* LaIrGa (P-62m, no. 189): DFT-r2SCAN plasma frequency 2.86 eV, rms Fermi velocity 2.68 ×10⁵ m/s, resistivity times mean free path 19.0 ×10⁻¹⁶ Ω m², lowest plasma frequency 2.74 eV, highest plasma frequency 3.07 eV, resistivity times mean free path along best axis 15.3 ×10⁻¹⁶ Ω m²